Computed values

compound  space group  method  result
Tl5FeCl8  F-43m  r²SCAN+U+rVV10  electric field gradient Vzz at Fe 0.005 ×10²¹ V/m²; quadrupole asymmetry parameter for iron 0.00
Sc3Pd5Zn  P63/mcm  r2SCAN meta-GGA  electric field gradient Vzz at Sc 1.37 ×10²¹ V/m²; quadrupole asymmetry parameter for scandium 0.64; Sc NQCC (absolute value) 7.28 MHz; max. NQR freq. (Sc) 1.49 MHz; electric field gradient Vzz at Zn 0.33 ×10²¹ V/m²; quadrupole asymmetry parameter for zinc 0.00
NiRh2Sn4  R-3m  r2SCAN meta-GGA  electric field gradient Vzz at Ni -5.26 ×10²¹ V/m²; quadrupole asymmetry parameter for nickel 0.00; Ni NQCC (absolute value) 20.6 MHz; max. NQR freq. (Ni) 10.3 MHz; electric field gradient Vzz at Rh -7.04 ×10²¹ V/m²; quadrupole asymmetry parameter for rhodium 0.00
K2ZrSe2S  C2/c  r²SCAN+rVV10  electric field gradient Vzz at K 1.29 ×10²¹ V/m²; quadrupole asymmetry parameter for potassium 0.25; K NQCC (absolute value) 1.88 MHz; max. NQR freq. (K) 0.950 MHz; electric field gradient Vzz at Zr 1.93 ×10²¹ V/m²; quadrupole asymmetry parameter for zirconium 0.76